Simulation summary

Compound & Space group & System & Theory & Remark & Result \\
\hline
GaGeF5 & Immm & holes & HSE06 with spin–orbit coupling & - & highest power factor over relaxation time (300 K) 16 ×10¹⁰ W/(m K² s); highest power factor over relaxation time (600 K) 31 ×10¹⁰ W/(m K² s); highest power factor over relaxation time (900 K) 41 ×10¹⁰ W/(m K² s) \\
glassy Si0.53Al0.47O1.33N0.29 & - & - & r2SCAN with HSE06's shift & a learned potential made the glass & calculated Tauc gap 5.820 eV; refractive index at 633 nm 1.675 \\
Ag5In2F12 (silver indium fluoride) & C2/m & - & r²SCAN & - & mean Bader basin volume (Ag) 18.2 Å³; mean Bader basin volume (In) 11.6 Å³; mean Bader basin volume (F) 14.7 Å³ \\
Ti3Ir4Zn & Pmma & - & r²SCAN & - & mean Bader charge (Ti) 1.58 e; mean Bader charge (Ir) -1.30 e; mean Bader charge (Zn) 0.47 e \\
Sr3W2O9 & C2/c & electrons & r2SCAN with spin–orbit coupling & - & Seebeck coefficient at 300 K (doping 1e+18 per cm³) -533 μV/K; Seebeck coefficient at 300 K (doping 1e+19 per cm³) -337 μV/K; Seebeck coefficient at 300 K (doping 1e+20 per cm³) -157 μV/K; Seebeck coefficient at 300 K (doping 1e+21 per cm³) -54 μV/K \\
Zr3SnO8 (zirconium tin oxide) & P-43m & hole transport & r2SCAN with spin–orbit coupling & - & Seebeck coefficient at 300 K (doping 1e+18 per cm³) 834 μV/K; Seebeck coefficient at 300 K (doping 1e+19 per cm³) 635 μV/K; Seebeck coefficient at 300 K (doping 1e+20 per cm³) 437 μV/K; Seebeck coefficient at 300 K (doping 1e+21 per cm³) 242 μV/K \\
La2InGa & P4/mmm & Zn substituting for Ga, 1 in 8 & optPBE-vdW & - & substitution energy 0.38 eV \\
PtSTe & F-43m & - & PET-OMat-S (machine-learned potential) & without LO-TO splitting & highest zone-center phonon frequency 334 cm-1 \\